CaWO4 (space group P2/c), at 600 K; DFT (r2SCAN); κ_lat 1.8 W/m·K; lattice thermal conductivity κ_pure of isotopically pure material 1.8 W/m·K; lattice contribution to the thermal conductivity with 100 nm grains 1.7 W/m·K; lattice thermal diffusivity (D_lat) 0.62 mm²/s; C_V 2.98 MJ/(m³ K); specific-heat-weighted anharmonic phonon linewidth in percent of frequency 7.0